Calculated properties

We ran r2SCAN+rVV10 on Re$_5$TaTe$_8$ in P1 and found that its conventional cell volume (Z = 1) is 354.6 Å³.